We ran rev-vdW-DF2 on a two-dimensional (2D) nanosheet of hexagonal MoTe2 (3 layers thick) and found that its cleavage energy is 0.37 J/m².
We ran HSE on Ge2SiO6 in C2/m, #12 and found that its computed band gap is 4.61 eV.